The (001) face of TlCO2H [#52] (5.8 Å slab) was studied in r²SCAN+SOC, where its surface ionization potential equals 6.65 eV.

Within DFT-HSE06, Cu2InAlTe4 [I-4] is found to have a cell volume per atom of 29.1 Å^3/atom.

Within r²SCAN+U with independent particles and r²SCAN+U's gap, at long wavelengths, Rb4V2O7 [C2/m] (gap: own, wavelength: 589, thickness: 300) is found to have an independent-particle refractive index in the long-wavelength limit of 1.83 and a long-wavelength birefringence in the independent-particle approximation of 0.112.

Within DFT-r2SCAN, Na2MgSiO4 [#33] (temp. 300 K) is found to have an ω at 90% κph accumulation (100 nm grains) of 318 cm-1.

Within r²SCAN+U+rVV10, MnBr2·2H2O [#12] is found to have a magnetization M of 0.00 Bohr magnetons per atom.

RhPt2Ga2 [P-3m1] was studied in DFT-r2SCAN, where its electronic density of states at the Fermi level N(EF) equals 0.19 per eV per atom.

Within DFT-r2SCAN, Sc3NiAl2C (scandium nickel aluminum carbide) [#227] is found to have a carbon electric field gradient (Vzz) of 0.71 ×10²¹ V/m² and an electric field gradient asymmetry η at the carbon nucleus of 0.00.

intermetallic Pt6Cu5Ga [#71] was studied in DFT-r2SCAN, where its lightness in the CIE L*a*b* color space equals 79, its a* equals 2, its b* equals 1 and its C* equals 2.